Simulation summary

monoclinic La8IrSn2 in C2/m, no. 12 by r2SCAN meta-GGA => mean atoms-in-molecules (AIM) charge on La 0.79 e, mean atoms-in-molecules (AIM) charge on Ir -2.47 e, mean atoms-in-molecules (AIM) charge on Sn -1.91 e
ScTe5 in Cmcm by rev-vdW-DF2 => ρ 5.72 g/cm³, E_compound − E_competing phases 54 meV atom⁻¹, electronic density of states at the Fermi level N(E_F) 0.29 per eV per atom
orthorhombic Nb3CrRu2 in Cmmm, no. 65 by r2SCAN meta-GGA => optical absorption per unit volume of a small spherical particle in water between 400 and 700 nm 8.4 μm²/μm³, optical absorption per unit volume of a small spherical particle in water between 700 and 1350 nm 3.2 μm²/μm³
BaGe0.5Hf0.5O3/LaLu0.5Sc0.5O3 heterojunction (substrate: LaLu0.5Sc0.5O3(001)) by a dielectric-dependent hybrid + spin-orbit coupling => valence band lineup (first layer measured from the second layer) -0.467 eV, calculated E_g(first layer) 5.935 eV, calculated E_g(second layer) 6.315 eV
tetragonal Ca2NiCu3Sn4 in P-4m2, no. 115 by r2SCAN meta-GGA => 450 nm reflectance 47 %, 550 nm reflectance 43 %, 633 nm reflectance 61 %, 650 nm reflectance 63 %
cubic CaLaRh2 in Fm-3m, no. 225 by r2SCAN meta-GGA => interband contribution to ε_2 at 3 eV 9.8, interband contribution to ε_2 at 5 eV 8.0
Ge33Si8S30Se29 glass by r2SCAN+rVV10 (remark: a learned potential made the glass) => mass density 3.67 g/cm³
orthorhombic HfCuGa2 in Cmcm, no. 63, external pressure of 4 GPa by HSE06 hybrid DFT => calculated electronic band gap 0.0 eV
monoclinic DyPaS4 in P2/m, no. 10 by HSE06 hybrid DFT (remark: 4f levels left out) => calculated min. direct gap 2.63 eV, calculated E_gap with SO coupling 2.16 eV, calculated E_g^dir (with SOC) 2.42 eV
orthorhombic silver tricyanomethanide in Ima2, no. 46 by DD-r2SCANH with spin-orbit coupling => calculated electronic band gap 6.0 eV
double perovskite bismuth nickel manganese oxide in P21/c, no. 14, (001) surface plane, terminated by BiO over O by r2SCAN+U => E_surf 1.2 J m⁻²
LiPbInCl6 in P-31c by r2SCAN shifted to the HSE06 gap + spin-orbit coupling => zero-frequency electronic refractive index 1.94, electronic dielectric constant 3.75, refractive index n (λ = 589 nm) 2.00, birefringence Δn at long wavelengths 0.000, birefringence value (Δn) at λ = 589 nm 0.001, Abbe's number 20
monoclinic Mg2Te3 in C2/c, no. 15, 300 K by r2SCAN+rVV10 => third- to second-order force ratio F_3/F_2 in percent at classical thermal displacements 22, percentage contribution of four-phonon processes to the scattering of heat-carrying phonons 9, percentage contribution of tunneling to thermal conductivity 10
hexagonal LaPtP in P63/mmc, no. 194 by r2SCAN+SOC => volume 21 A^3/atom
tetragonal TiAu4 in I4/m, no. 87 by r2SCAN meta-GGA => N(E_F) including spin-orbit coupling 0.41 per eV per atom
tetragonal SnRuSbO6 in P42nm, no. 102 by r2SCAN meta-GGA => Curie–Weiss θ -1.8 K
tetragonal Pd14InTe in P4/mmm, no. 123, (102) surface plane by r2SCAN meta-GGA => E_surf 1.5 J m⁻²
BaRuSbO6 in P312 by r2SCAN and HSE06 => electronic dielectric constant 4.15, ionic part of the relative permittivity 8.34, index of refraction (n) 2.04, Δn 0.357, below-gap reflectance 0.117, electronic polarizability 17.0 Å³ per formula unit
rhombohedral CdAlAsSe in R3m, no. 160 by r2SCAN+rVV10 => Cd 4d orbital occupancy per atom 10, VBM-referenced center of mass of the occupied Cd 4d partial DOS -8.09 eV, Al 3p orbital occupancy per atom 1.7, As 4s orbital occupancy per atom 1.5, VBM-referenced center of mass of the occupied As 4s partial DOS -10.46 eV, As 4p orbital occupancy per atom 4.1
monoclinic MgTa2Ir3Sb3 in Cc, no. 9 by r2SCAN meta-GGA => Sb 5p orbital occupancy per atom 3.6, VBM-referenced center of mass of the occupied Sb 5p partial DOS -3.92 eV
monoclinic C11H13N3O3 in P21, no. 4 by r2SCAN+rVV10 => N 2p orbital occupancy per atom 3.4, VBM-referenced center of mass of the occupied N 2p partial DOS -3.73 eV
tetragonal LaVNiP2 in I-4m2, no. 119 by r2SCAN meta-GGA => elastic shear modulus 53.3 GPa, E 137 GPa, Poisson's ratio σ 0.29, ρ 5.93 g/cm³, hydrostatic bulk modulus 105 GPa, universal anisotropy index A^U 0.60
trigonal In2Al4P3Sb3 in P3m1, no. 156, -1% (11-20) biaxial strain by DFT (PBEsol) => volume 26 A^3/atom
Sb34Sn8Se58 glass by r2SCAN with HSE06's shift (remark: a learned potential made the glass) => n(1550 nm) 3.450